DFT results

HgI2 on PdSe2 by HSE06 with r²SCAN's spin-orbit shift => calculated band gap E_g of PdSe₂ 2.25 eV, calculated band gap E_g of HgI₂ 2.56 eV
PdSe₂/MoSSe heterobilayer by HSE06 with r²SCAN's spin-orbit shift => calculated band gap E_g of MoSSe 1.94 eV, calculated band gap E_g of PdSe₂ 2.25 eV
WTeS/HfSeS heterobilayer by HSE06 with r²SCAN's spin-orbit shift => calculated band gap E_g of HfSeS 1.411 eV, calculated band gap E_g of WTeS 1.649 eV
SnSe on MoSeS by HSE06 with r²SCAN's spin-orbit shift => calculated band gap E_g of MoSeS 1.938 eV, calculated band gap E_g of SnSe 1.510 eV
PtSTe/MoₓW₁₋ₓSe₂ (x = 0.5) heterobilayer by HSE06 with r²SCAN's spin-orbit shift => calculated band gap E_g of Mo₀.₅W₀.₅Se₂ 1.76 eV, calculated band gap E_g of PtSTe 1.23 eV
WSSe/PtSeS heterobilayer by HSE06 with r²SCAN's spin-orbit shift => calculated band gap E_g of PtSeS 2.11 eV, calculated band gap E_g of WSSe 1.90 eV
In2Se3-oct on PdS2 by HSE06 with r²SCAN's spin-orbit shift => calculated band gap E_g of PdS₂ 2.21 eV, calculated band gap E_g of In₂Se₃-oct 1.50 eV
BiOBr/In2Se3-tet heterobilayer by HSE06 with r²SCAN's spin-orbit shift => calculated band gap E_g of In₂Se₃-tet 1.50 eV, calculated band gap E_g of BiOBr 3.08 eV